CuZnAuF6 in C2/c by HSE06 → calculated least direct gap 2.92 eV, calculated band gap with spin-orbit coupling 2.89 eV
ordered LaI₀.₅Br₂.₅ in No. 6 by HSE06 → calculated least direct gap 4.17 eV, calculated band gap with spin-orbit coupling 3.95 eV, calculated least direct gap with spin-orbit coupling 3.95 eV
Cs₂LiSbBr₆ in No. 225 by r2SCAN+rVV10 → calculated least direct gap 3.04 eV, calculated band gap with spin-orbit coupling 2.53 eV
KInBr₂ in No. 63 by HSE06+D3 → calculated least direct gap 2.07 eV, calculated band gap with spin-orbit coupling 1.91 eV, density 3.99 g/cm³, energy above competing phases 31 meV/atom
GaTeF in No. 6 by HSE06 → calculated least direct gap 2.92 eV, calculated band gap with spin-orbit coupling 2.62 eV, calculated least direct gap with spin-orbit coupling 2.67 eV
AcRuO4Br in C2/m by r²SCAN → calculated least direct gap 1.03 eV, calculated band gap with spin-orbit coupling 1.00 eV
KPrSiSe4 in P21 by r2SCAN+rVV10 (remark: 4f levels left out) → calculated least direct gap 2.51 eV
SbCl3 in Pnma by r2SCAN+rVV10 → calculated least direct gap 3.95 eV, calculated band gap with spin-orbit coupling 3.81 eV
RbLiHgS₂ in No. 119 by HSE06 → calculated least direct gap 2.05 eV
EuSc3(BO3)4 in C2/c by HSE06 → calculated least direct gap 2.52 eV
NaUI₄Cl₂ in No. 5 by HSE06 → calculated least direct gap 1.94 eV
rutile MnF₂ by r2SCANh → calculated least direct gap 4.27 eV; vs experiment: band gap 9.0 eV (rutile)
C₁₈H₁₆S₂ in No. 2 by HSE06 → calculated least direct gap 2.43 eV, calculated band gap with spin-orbit coupling 2.41 eV
BiRhTeO6 in P-31c by HSE06 → calculated least direct gap 2.71 eV, calculated band gap with spin-orbit coupling 2.36 eV, calculated least direct gap with spin-orbit coupling 2.46 eV
K₂Se₃ in No. 36 by GW (G₀W₀@r2SCAN) → calculated least direct gap 2.08 eV, quasiparticle weight at valence top 0.73, quasiparticle weight at conduction bottom 0.76, calculated band gap with spin-orbit coupling 1.99 eV, calculated least direct gap with spin-orbit coupling 2.06 eV
HgMnF₆ in No. 148 by HSE06 → calculated least direct gap 4.38 eV, calculated band gap with spin-orbit coupling 4.28 eV
SrH₄P₂O₆ in No. 2 by HSE06 → calculated least direct gap 8.50 eV, calculated band gap with spin-orbit coupling 8.43 eV
BaTa2O6 in Pbam by HSE06 → calculated least direct gap 5.11 eV, calculated band gap with spin-orbit coupling 4.45 eV, density 7.92 g/cm³, energy above competing phases 7 meV/atom; vs experiment: BaTa2O6 (hexagonal, P6/mmm): density 7.65 g/cm³ (experimental density); BaTa2O6 (orthorhombic): band gap 4.1 eV; BaTa2O6 (tetragonal, P4/mbm): band gap 3.8 eV
LiSr₂CoN₂ in No. 136 by HSE06 → calculated least direct gap 1.56 eV
Ge6Si65Sb4 in R3 by HSE06 → calculated least direct gap 0.57 eV, calculated band gap with spin-orbit coupling 0.47 eV, density 2.91 g/cm³, energy above competing phases 45 meV/atom
K2SiTe5 in I4/mcm by HSE06 → calculated least direct gap 1.10 eV, calculated band gap with spin-orbit coupling 0.89 eV
CsAuPaTe₃ in No. 63 by HSE06 → calculated least direct gap 1.70 eV
InCr₂BS₆ in No. 12 by r2SCAN+rVV10 → calculated least direct gap 1.45 eV
hexagonal InGaO₃ in No. 194, using the r²SCAN-relaxed structure by HISS → calculated least direct gap 4.60 eV; vs experiment: InGaO3 (β-Ga2O3 type, C2/m): band gap 3.3 eV (approximate)
La₅V₃O₇Se₆ in No. 59 by HSE06 → calculated least direct gap 0.63 eV
AgCd₂InS₄ in No. 121 by HSE06 → calculated least direct gap 1.76 eV, calculated band gap with spin-orbit coupling 1.75 eV
TeS₂O₈ in No. 12 by HSE06 → calculated least direct gap 3.12 eV, calculated band gap with spin-orbit coupling 3.03 eV, calculated least direct gap with spin-orbit coupling 3.05 eV
Cd2TeSe in I-42d by HSE06 → calculated least direct gap 1.47 eV, calculated band gap with spin-orbit coupling 1.26 eV, calculated least direct gap with spin-orbit coupling 1.26 eV
C₁₆H₂₃NO₈ in No. 1 by HSE06 → calculated least direct gap 3.94 eV, calculated band gap with spin-orbit coupling 3.93 eV
LuAg(SO₄)₂ in No. 11 by r²SCAN → calculated least direct gap 4.18 eV
LuAgOTe in No. 129 by HSE06 → calculated least direct gap 1.94 eV, calculated band gap with spin-orbit coupling 1.66 eV
C₂₂H₁₄Cl₂F₄N₆O₂Zn in No. 5 by r2SCAN+rVV10 → calculated least direct gap 2.50 eV